Simulation summary

Formula	Space group	Method	Effective density of valence states at 300 K [per cm³]	Distance to the next valence band of its spin [eV]	Distance to the valence top of the other spin [eV]
monoclinic cesium mercury ruthenium bromide CsHgRuBr$_6$	C2	r2SCAN+rVV10	2e+20	0.09	0.31
triclinic cadmium iron neptunium oxide Cd$_2$FeNpO$_6$	P-1	r2SCAN+U	1.2e+20	1.92	1.04
Ba3CeTiS6	R-3c	r2SCAN+rVV10	4.6e+20	0.01	0.49
Li2RuTeO6	Pnn2	r²SCAN	1.5e+20	0.18	0.55